DFT results

Compound; Space group; Functional; Result
Zr3Si2; P4/mbm; revTPSS; net magnetic moment 0.00 μB per formula unit
AlScGe; Cmcm; DFT (r2SCAN); total spin moment 0.00 μB per formula unit